crystal	space group	system	method	result
CVMo	P3m1	-	AM05	electronic density of states near the Fermi level (within about 0.2 eV) 0.552 states/eV per atom
NiCuAl₂	R3m, No. 160	-	GGA-PBEsol	electronic density of states near the Fermi level (within about 0.2 eV) 0.351 states/eV per atom; G_VRH 62.99 GPa; modulus of elasticity (Hill average) 164.0 GPa; elastic tensor component C11 202.0 GPa; elastic tensor component C12 103.8 GPa; elastic tensor component C13 84.66 GPa
TaMn	Pm-3m, No. 221	-	MS2	electronic density of states near the Fermi level (within about 0.2 eV) 0.245 states/eV per atom; mean carrier speed at the Fermi energy 7.271 10⁵ m/s
A15 triniobium aluminide	-	-	DFT-LDA	electronic density of states near the Fermi level (within about 0.2 eV) 1.476 states/eV per atom
SrRu₂GeAs	I4mm, No. 107	+3% (001) biaxial strain	GGA-PBEsol	electronic density of states near the Fermi level (within about 0.2 eV) 0.470 states/eV per atom; strain energy 24.03 meV/atom; half-trace of the in-plane stress tensor (compression negative) 6.831 GPa
SrAg5Ga	I-4m2	-	GGA-PBEsol	electronic density of states near the Fermi level (within about 0.2 eV) 0.358 states/eV per atom; G_VRH 20.58 GPa; modulus of elasticity (Hill average) 56.85 GPa; elastic tensor component C11 100.3 GPa; elastic tensor component C12 78.55 GPa; elastic tensor component C13 53.62 GPa
MgIn₂SiSe₆	R-3, No. 148	at the lattice parameters of MgLa₂SiSe₆	GGA-PBEsol	electronic density of states near the Fermi level (within about 0.2 eV) 0.165 states/eV per atom
Pd₃Rh	Pm-3m, No. 221	at the lattice parameters of Pd₃Ag	LDA+SOC	electronic density of states near the Fermi level (within about 0.2 eV) 2.006 states/eV per atom